| Compound | Symmetry | Case | Theory | Electronic specific heat coefficient C$_{el}$/T [mJ/(mol K²)] |
|---|---|---|---|---|
| trigonal Co$_2$GaGe$_2$ | P-3m1, #164 | (0001) surface plane, t$_{film}$ = 4.7 Å | PBEsol+DMFT | 13.040 |
| HfVZnGa | F222 | - | PBEsol+DMFT | 12.668 |